{"formula": "NiNb4C2S4", "sg": "P2/m", "xc": "r2SCAN", "unit cell volume [Å³]": 161.8, "number of formula units Z": 1}